* a-SiN:H (51 at.% Si, 36 at.% N and 13 at.% H, density 2.370 g/cm³): r2SCAN+rVV10 (remark: a learned potential made the glass) Young's modulus of elasticity 135.159 GPa, average coordination number 3.560, average bond length d_avg 1.927 angstrom, formation energy per atom -0.574 eV per atom, calculated pressure -1.972 GPa
* Li4Al20O31 (space group P1): r2SCAN meta-GGA shear modulus G 129 GPa, Young's modulus of elasticity 320 GPa
* K2AgBr4 (space group P4/mmm): HSE06 hybrid DFT calculated min. direct gap 1.24 eV
* SrPt2AlSn (space group P21/m): r2SCAN meta-GGA occupation n_5p per Sn atom 2.9, occupied Sn 5p band centre relative to EF -3.37 eV
* CrTe3 (space group P21/c): r2SCAN+rVV10 monolayer EA 4.71 eV, single-layer total magnetization 3 μB per formula unit, layer thickness between outermost atomic planes 4.22 angstrom, interlayer spacing in the crystal 7.00 angstrom, closest atomic contact between neighboring layers 3.94 angstrom
* double perovskite Ba2YTaO6 (space group Fm-3m), N replacing O (N(O)): r2SCAN with HSE06 band edges (remark: further charges may be stable; The perfect crystal gains by a distortion that a defect or a carrier set off in another calculation, so it is probably unstable at 0 K, and these numbers are for the undistorted form) E(3+/2+) - E_VBM 0.66 eV, E_CBM - E(3+/2+) 4.30 eV, E(2+/0) - E_VBM 1.54 eV, E_CBM - E(2+/0) 3.42 eV, E(0/−) - E_VBM 1.89 eV, E_CBM - E(0/−) 3.07 eV
* Ba9In4 (space group I4/m), (001) surface: r2SCAN meta-GGA work function Φ 2.54 eV
* In3Al2Sb2As3 (space group Imm2), (010) plane strained biaxially by +2%: r2SCAN meta-GGA maximum first-shell bond length around arsenic 2.682 angstrom, εzz (z normal to the (010) plane) -1.190 %
* Cu4GeP10 (space group R3m): r2SCAN shifted to the HSE06 gap long-wavelength refractive index 3.44, high-frequency dielectric constant 11.8, RI at 589 nm 4.35, optical anisotropy Δn in the long-wavelength limit 0.078, optical anisotropy Δn (589 nm) 0.230, photon energy at which the direct absorption coefficient reaches 1 μm⁻¹ 1.78 eV
* LiBrO4·H2O (space group C2/c), (101) surface, ending in half a plane of O over half a plane of O and H, from the bulk band edges: HSE06 hybrid DFT surface ionization potential 9.54 eV
* CaMo2O4 (space group Fd-3m): r2SCAN+U ρ 5.15 g cm⁻³, decomposition energy (negative if stable) 34 meV atom⁻¹
* Sc2Pd3Pt (space group R-3m), in the Sc2Co3Pt lattice: GGA-PBEsol lowest Γ-point phonon frequency excluding acoustic modes (imaginary reported as negative) -105.0 cm⁻¹
* Zr3Pb2N2 (space group P-3m1): r2SCAN meta-GGA volume per atom 19.2 Å³ per atom
* CaIrPtGe2 (space group I-4m2): r2SCAN meta-GGA average atomic basin volume of calcium from Bader analysis 13.3 Å^3, average atomic basin volume of iridium from Bader analysis 21.5 Å^3, average atomic basin volume of platinum from Bader analysis 21.4 Å^3, average atomic basin volume of germanium from Bader analysis 17.1 Å^3
* LaInS3 (space group Pnma), holes: r2SCAN+SOC (remark: The undoped crystal's own electrons and holes change the coefficient by 10 μV/K or more up to 10¹⁸ per cm³ at 900 K, and the second set's often at heavier doping and lower temperature too. Those values hang on the gap, and on giving electrons and holes the same relaxation time. r2SCAN usually makes a gap too narrow. HSE06 gives these bands a gap of 1.79 eV) S at carrier concentration 1e+18 cm⁻³ and T = 300 K 639 uV/K, S at carrier concentration 1e+19 cm⁻³ and T = 300 K 441 uV/K, S at carrier concentration 1e+20 cm⁻³ and T = 300 K 247 uV/K, S at carrier concentration 1e+21 cm⁻³ and T = 300 K 79 uV/K
* Sr2Pt4InBi3 (space group P-4m2): r2SCAN+rVV10 magnitude of the In quadrupole coupling constant 74.1 MHz, highest-frequency In NQR line 12.4 MHz